DFT (r2SCAN) gives ZrAu₆In (No. 25) a partial DOS of Zr 4d states at EF per eV and Zr atom of 1.14, a partial DOS of Au 5d states at EF per eV and Au atom of 0.091, a partial DOS of In 5s states at EF per eV and In atom of 0.13 and a partial DOS of In 5p states at EF per eV and In atom of 0.20.